Calculated properties

crystal & space group & functional & result \\
\hline
Rh4Mg7La3 & C2/m, #12 & r2SCAN meta-GGA & C11 96.3 GPa; C12 64.0 GPa; C13 38.1 GPa; C22 94.7 GPa; C23 55.8 GPa; C33 96.3 GPa \\
TiU2Na3N6 & C2/m, #12 & r2SCAN meta-GGA & C46 -15.2 GPa \\
RuPSe & P21/c & r2SCAN meta-GGA & C11 323 GPa; C12 76.5 GPa; C13 73.2 GPa; C22 392 GPa; C23 66.8 GPa; C33 339 GPa \\
In4AuIr2 & R-3m, #166 & r2SCAN meta-GGA & C11 115 GPa; C12 79.1 GPa; C13 91.2 GPa; C33 184 GPa; C44 24.8 GPa; C14 -2.3 GPa \\
CoTi2S4 & C2/m & r2SCAN meta-GGA & C44 54.5 GPa; C55 49.8 GPa; C66 72.7 GPa; C15 -5.2 GPa; C25 -0.5 GPa; C35 -7.9 GPa \\
ordered CaSn0.5Ge0.5Se2 & P2/m, #10 & r²SCAN+rVV10 & C11 97.5 GPa; C12 27.6 GPa; C13 41.2 GPa; C22 96.7 GPa; C23 41.2 GPa; C33 91.5 GPa \\
lithium fluorosulfonate & C2/m, #12 & r²SCAN+rVV10 & C46 -2.9 GPa \\
Y4GeSb2Se & P2/m, #10 & r²SCAN+rVV10 & C11 126 GPa; C12 35.8 GPa; C13 48.3 GPa; C22 121 GPa; C23 51.2 GPa; C33 112 GPa \\
SnSbAs2 & Cm, #8 & r²SCAN+rVV10 & C44 53.1 GPa; C55 30.4 GPa; C66 4.5 GPa; C15 -12.5 GPa; C25 25.2 GPa; C35 20.6 GPa \\
rhombohedral cobalt hexafluorozirconate & R-3, #148 & r²SCAN+U & C11 36.1 GPa; C12 -21.3 GPa; C13 10.8 GPa; C33 56.8 GPa; C44 31.8 GPa; C14 -16.6 GPa \\
beta-calcium tetraborate & - & r2SCAN meta-GGA & C44 119 GPa; C55 115 GPa; C66 104 GPa \\
In2ZnRh4Sc & P4/mmm, #123 & r2SCAN meta-GGA & C11 282 GPa; C12 105 GPa; C13 131 GPa; C33 260 GPa; C44 86.4 GPa; C66 69.3 GPa \\